| compound | symmetry | method | remark | result |
|---|---|---|---|---|
| SZn | P6₃/mmc | SevenNet-l3i5 (machine-learned potential) | - | cell volume (4 atoms) 67.20 Å³ |
| GeIr | P6₃/mmc | SOGGA | - | conventional cell volume (4 atoms) 63.49 Å³; volume per atom 15.87 Å³ |
| isoferroplatinum (FePt₃) | - | r2SCAN | not the ground state | cell volume V 58.89 Å³; number of formula units Z 1 |
| Al₂LaSiSn | Cmcm | PBEsol | - | unit cell volume 432.1 Å³; number of formula units Z 4 |
| β-GaS | P6₃/mmc | LDA | - | cell volume V 165.9 Å³; number of atoms in the cell 8; volume per atom 20.74 Å³ |
| Bi₂CaZr | C2/m | HSE06 | - | cell volume 238.6 Å³; number of formula units Z 2 |
| HfO₆Sn₂ | P3̄1m | HSE06 | - | cell volume (9 atoms) 108.5 Å³ |
| Nb4AsP3 | C2 | PET-OMat-S (machine-learned potential) | - | volume of the unit cell (16 atoms) 265.6 Å³; volume per atom 16.60 Å³ |
| Mo₂Ni₂W | I4mm | EAM (force field) | doubtful: it relaxed to a cell whose proportions differ from the given one's by over 8% | unit cell volume (Z = 2) 142.1 Å³ |
| bcc Na | - | PBE | - | unit cell volume 73.87 Å³; number of atoms in the cell 2; volume per atom 36.94 Å³ |
| AgF | Pm-3m | PBEsol | - | unit cell volume (2 atoms) 25.72 Å³; volume per atom 12.86 Å³ |
| CrCs₂F₅ | P4/mmm | r2SCAN | - | unit cell volume 171.8 Å³; number of atoms in the cell 8 |
| Sn2GeSi5 | Cmm2 | PET-OMat-S (machine-learned potential) | - | unit-cell volume (16 atoms) 387.8 Å³ |
| SrOsF6 | R-3m | r2SCAN | - | unit cell volume (hexagonal axes) 321.9 Å³; number of atoms in the cell 24 |
| GeMg₂O₄ | Imma | r2SCAN+D3(BJ)-ATM | - | unit cell volume 286.8 Å³; number of atoms in the cell 28 |
| Ge₃Hf₄SiTi₂ | Amm2 | MACE-MPA-0 (machine-learned potential) | - | conventional cell volume 354.4 Å³; number of formula units Z 2 |